Simulation summary

## monoclinic Y2C2HCl in Cm
r2SCAN results
r2SCAN logarithmically averaged phonon energy ħω_log: 27.2 meV
clean-limit London penetration depth (r2SCAN): 66 nm
ξ_clean (r²SCAN): 47 nm
Fermi-surface variation of the superconducting energy gap Δ calculated with r2SCAN: 35 %
r2SCAN product λ⟨ω²⟩ of EPC constant and mean square phonon frequency: 1763 meV²